DFT results

| Crystal | Symmetry | Case | Functional | Remark | Result |
|---|---|---|---|---|---|
| TaRh2Al5 | I4/mmm | under 6 GPa pressure | PBEsol+DMFT | - | electronic specific-heat coefficient γ 3.160 mJ/(mol K²) |
| BaAu2SnSe3S | P1 | - | r²SCAN+rVV10 | - | CV,m at 50 K 97.6 J/(mol K); CV,m at 100 K 148.0 J/(mol K); CV,m at 200 K 181.6 J/(mol K); CV,m at 298 K 191.2 J/(mol K); CV,m at 600 K 197.6 J/(mol K); CV,m at 1000 K 198.4 J/(mol K) |
| Mg3Ni4As4 | Immm | - | DFT (r2SCAN) | - | energy above the convex hull 62 meV atom⁻¹; cohesive energy 3.64 eV atom⁻¹; D(EF) 0.43 per eV per atom; Sommerfeld constant without mass enhancement 11.0 mJ/(mol K²); density 6.18 g/cm3 |
| TaNb4Sb4 | I4/m | - | DFT (r2SCAN) | - | energy above the convex hull 0.0 meV atom⁻¹; cohesive energy 5.23 eV atom⁻¹; D(EF) 0.43 per eV per atom; Sommerfeld constant without mass enhancement 9.18 mJ/(mol K²); density 8.98 g/cm3; spin-orbit-corrected formation energy per atom -0.355 eV atom⁻¹ |
| glassy tantalum hafnium aluminum oxide (Ta0.55Hf0.27Al0.18O2.185) | - | - | r²SCAN+rVV10 | a learned potential made the glass | vibrational entropy at 300 K 2.33 k_B per atom; energy of zero-point motion 73.8 meV atom⁻¹ |
| SrGe2P2 | R-3m | - | r²SCAN+rVV10 | - | vibrational contribution to the entropy at 50 K 15.5 J/(mol K); vibrational contribution to the entropy at 100 K 53.5 J/(mol K); vibrational contribution to the entropy at 200 K 118.0 J/(mol K); vibrational contribution to the entropy at 298 K 163.0 J/(mol K); vibrational contribution to the entropy at 600 K 247.0 J/(mol K); vibrational contribution to the entropy at 1000 K 310.0 J/(mol K) |
| LaNb4O6 | P4/mmm | - | DFT (r2SCAN) | - | energy above the convex hull 81 meV atom⁻¹; cohesive energy 6.89 eV atom⁻¹; D(EF) 0.38 per eV per atom; Sommerfeld constant without mass enhancement 9.9 mJ/(mol K²); density 7.20 g/cm3 |
| Mo3C2H | P6_3/mmc | - | r²SCAN, harmonic, at constant volume | - | harmonic heat capacity CV at 298 K (r2SCAN) 99.0 J/(mol K) |
| ordered CdSnSb0.5As1.5 | C2 | - | r²SCAN+rVV10, harmonic, at constant volume | - | harmonic heat capacity CV at 298 K (r2SCAN) 95.6 J/(mol K) |
| CoGaAl2 | Cmcm | (010) in-plane biaxial strain of -2% | PBEsol+DMFT | - | electronic specific-heat coefficient γ 3.764 mJ/(mol K²) |
| ZrTaFe2 | P4/mmm | cell parameters taken from ZrTaRu2 | PBEsol+DMFT | - | electronic specific-heat coefficient γ 29.668 mJ/(mol K²) |
| SiTe | Cmc2_1 | - | r²SCAN+rVV10 | - | CV,m at 50 K 17.8 J/(mol K); CV,m at 100 K 28.2 J/(mol K); CV,m at 200 K 39.8 J/(mol K); CV,m at 298 K 44.4 J/(mol K); CV,m at 600 K 48.4 J/(mol K); CV,m at 1000 K 49.4 J/(mol K) |
| MnCu7 | Fm-3m | - | DFT (r2SCAN) | - | vibrational contribution to the entropy at 50 K 18.4 J/(mol K); vibrational contribution to the entropy at 100 K 78.4 J/(mol K); vibrational contribution to the entropy at 200 K 185.6 J/(mol K); vibrational contribution to the entropy at 298 K 258.4 J/(mol K); vibrational contribution to the entropy at 600 K 393.6 J/(mol K); vibrational contribution to the entropy at 1000 K 494.4 J/(mol K) |
| Rb2CuTaTe2Se2 | Fdd2 | - | r²SCAN+rVV10, harmonic | - | high-to-low edge ratio of the lowest-lying vibrational band gap at the r2SCAN level (1 if no gap opens) 1.21; DFT-r2SCAN zero point energy 20.6 meV atom⁻¹; harmonic vibrational entropy at 298 K from r2SCAN 373.6 J/(mol K) |
| Ti2TaS6 | P-31m | - | r²SCAN+rVV10 | - | energy above the convex hull 0.0 meV atom⁻¹; cohesive energy 5.49 eV atom⁻¹; D(EF) 0.40 per eV per atom; Sommerfeld constant without mass enhancement 8.55 mJ/(mol K²); density 4.47 g/cm3; spin-orbit-corrected formation energy per atom -1.420 eV atom⁻¹ |
| Y3Ag4InS8 | R-3m | - | r²SCAN+rVV10 | - | vibrational contribution to the entropy at 50 K 114 J/(mol K); vibrational contribution to the entropy at 100 K 258 J/(mol K); vibrational contribution to the entropy at 200 K 477 J/(mol K); vibrational contribution to the entropy at 298 K 622 J/(mol K); vibrational contribution to the entropy at 600 K 893 J/(mol K); vibrational contribution to the entropy at 1000 K 1094 J/(mol K) |